Computed values

r²SCAN+rVV10 with HSE06 band edges run on rhombohedral GeTe(11-20)/ZnTe(110) stack finished: conduction-band offset (GeTe minus ZnTe) = -0.743 eV
r²SCAN+rVV10 with HSE06 band edges run on R3m GeTe(11-20) on P-4m2 InGaAs2(100) [zincblende (110)] finished: conduction-band offset (GeTe minus InGaAs2) = 0.78 eV